DFT results

r2SCAN meta-GGA gives Al$_{5}$P$_{2}$AsSb$_{2}$ [#119] a unit cell volume of 486.1 Å³ and a number of formula units Z of 2. GGA-PBEsol gives Ag a unit cell volume of 66.74 Å³ and a number of atoms in the cell of 4. r2SCAN meta-GGA predicts that Pt$_{7}$TiSr$_{2}$As$_{3}$ [#119] has a unit cell volume of 487.2 Å³ and a number of formula units Z of 2. r²SCAN+D4 gives Au2TeS [Cm] a unit cell volume of 197.7 Å³, a number of formula units Z of 2 and a volume per atom of 24.71 Å³. GGA-PBEsol gives CuCrSeTe [#156] a unit cell volume (Z = 1) of 74.72 Å³ and a volume per atom of 18.68 Å³. PET-OMat-S (machine-learned potential) predicts that Al$_{3}$GaLa [#42] has a unit cell volume (20 atoms) of 418.0 Å³ and a volume per atom of 20.90 Å³. HSE03 gives CoCr$_{2}$Ge [#123] a unit cell volume (4 atoms) of 45.64 Å³. r2SCAN meta-GGA predicts that Pd$_{2}$RuFeTi$_{8}$ [#139] has a unit cell volume (Z = 2) of 365.8 Å³. revPBE+D3 gives C15 Ir$_{2}$Sc [#227] a unit cell volume of 390.0 Å³ and a number of atoms in the cell of 24. DFT-LDA predicts that rock-salt GeSe has a unit cell volume of 169.1 Å³ and a number of atoms in the cell of 8. r²SCAN+rVV10 predicts that RbSc3Se4 [P63/mmc] has a unit cell volume (16 atoms) of 374.4 Å³. r²SCAN+rVV10 predicts that PbI$_{2}$ [#227] has a unit cell volume of 2063 Å³ and a number of atoms in the cell of 48. r2SCAN meta-GGA predicts that Ta$_{2}$NaKO$_{6}$ [#225] has a unit cell volume (40 atoms) of 499.6 Å³ and a volume per atom of 12.49 Å³. r2SCAN meta-GGA predicts that Ru$_{4}$ScY [#216] has a unit cell volume of 406.3 Å³ and a number of atoms in the cell of 24. HISS gives Ga$_{2}$InPtLa [#22] a unit cell volume of 413.9 Å³, a number of formula units Z of 4 and a volume per atom of 20.70 Å³. r²SCAN+SOC predicts that SrBa$_{3}$Si$_{2}$S$_{8}$ [#5] has a unit cell volume of 777.8 Å³ and a number of atoms in the cell of 28. r2SCAN meta-GGA gives orthorhombic CoOHF a unit cell volume of 149.6 Å³ and a number of formula units Z of 4. AM05 predicts that PbK$_{2}$O$_{3}$ [#63] has a unit cell volume of 459.6 Å³ and a number of atoms in the cell of 24. GGA-PBEsol predicts that FeGaBa$_{4}$Se$_{2}$ [#6] has a unit cell volume (8 atoms) of 282.1 Å³. AM05 gives Sc$_{4}$In$_{2}$YLaTe$_{4}$ [#107] a unit cell volume (Z = 2) of 628.0 Å³. PET-MAD-S 1.6 (machine-learned potential) gives RbCsF$_{4}$ [#141] a unit cell volume of 983.2 Å³ and a number of formula units Z of 8. mBEEF predicts that BiAgO$_{2}$ [#166] has a unit cell volume (hexagonal axes) of 222.6 Å³ and a number of atoms in the cell of 12. r2SCAN meta-GGA predicts that IrPtO$_{4}$ [#65] has a unit cell volume of 129.6 Å³ and a number of atoms in the cell of 12. r2SCAN meta-GGA predicts that alpha-RbN3 [I4/mcm] has a unit cell volume of 298.2 Å³ and a number of atoms in the cell of 16. r2SCAN meta-GGA predicts that Mo$_{4}$Nb [#69] has a unit cell volume (Z = 4) of 321.1 Å³. HSE06 hybrid DFT gives Nb$_{2}$ScB$_{4}$ [#71] a unit cell volume of 148.6 Å³, a number of atoms in the cell of 14 and a volume per atom of 10.61 Å³. r2SCAN meta-GGA predicts that SrNbTeO6 [P-31c] has a unit cell volume (18 atoms) of 266.8 Å³. GGA-PBEsol predicts that GeSi$_{15}$ [#156] has a unit cell volume of 323.1 Å³ and a number of formula units Z of 1. r2SCAN meta-GGA gives Mg2BeZn3 [R-3m] a unit cell volume (hexagonal axes, Z = 3) of 268.6 Å³. PBE+U predicts that Pt$_{2}$FeBa$_{7}$O$_{12}$ [#155] has a unit cell volume (hexagonal axes, Z = 3) of 1116 Å³. DFT-LDA predicts that TaSiGe [#151] has a unit cell volume of 133.5 Å³ and a number of atoms in the cell of 9. GGA-PBEsol predicts that NiRhY$_{3}$ [#11] has a unit cell volume of 221.8 Å³, a number of formula units Z of 2 and a volume per atom of 22.18 Å³.